{"compound": "hafnium monofluoride", "space_group": "Fm-3m", "method": "r2SCAN", "total magnetic moment per formula unit [μB]": 0.00}
{"compound": "CoAlB3O8H", "space_group": "Cmce", "method": "r2SCAN", "total magnetic moment per formula unit [μB]": 0.00}
{"compound": "TlAlF4", "space_group": "Cmc21", "method": "r2SCAN", "total magnetic moment per formula unit [μB]": 0.00}
{"compound": "Mn2Co3RuSn2", "space_group": "Fmmm", "method": "r2SCAN", "remark": "another spin order may be lower", "total magnetic moment per formula unit [μB]": 9.59}
{"compound": "Ga3LuO6", "space_group": "Pca21", "method": "r2SCAN", "total magnetic moment per formula unit [μB]": 0.00}
{"compound": "ZnMnSi2O6", "space_group": "C2/c", "method": "HSE06", "remark": "the magnetic order is undecided", "total magnetic moment per formula unit [μB]": 0.00}
{"compound": "Zn2CaBaSi2", "space_group": "P-6m2", "method": "r2SCAN", "total magnetic moment per formula unit [μB]": 0.00}
{"compound": "Al4Zn7Ag4GeTe16", "space_group": "P-4", "method": "HSEsol", "total magnetic moment per formula unit [μB]": 0.00}
{"compound": "NiCl2", "space_group": "Fm-3m", "method": "LDA (VWN)", "remark": "another spin order may be lower", "total magnetic moment per formula unit [μB]": 2.00}
{"compound": "Al3WSc2", "space_group": "Cmcm", "method": "r2SCAN", "remark": "the magnetic order is undecided", "total magnetic moment per formula unit [μB]": 0.88}
{"compound": "CuMoSi2", "space_group": "P4/nmm", "method": "r2SCAN", "total magnetic moment per formula unit [μB]": 0.00}
{"compound": "In3AgAs2Te2", "space_group": "Fmm2", "method": "r2SCANh", "total magnetic moment per formula unit [μB]": 0.00}
{"compound": "CoTi3N", "space_group": "Pm-3m", "method": "r2SCAN", "total magnetic moment per formula unit [μB]": 0.00}
{"compound": "MnZrAs", "space_group": "P4/nmm", "method": "r2SCAN", "total magnetic moment per formula unit [μB]": 2.40}
{"compound": "manganese distannide", "space_group": "I4/mcm", "method": "WC", "remark": "other calculations of this phase find no net moment", "total magnetic moment per formula unit [μB]": 2.03}
{"compound": "ZnCaCs2F6", "space_group": "Fm-3m", "method": "r2SCAN", "total magnetic moment per formula unit [μB]": 0.00}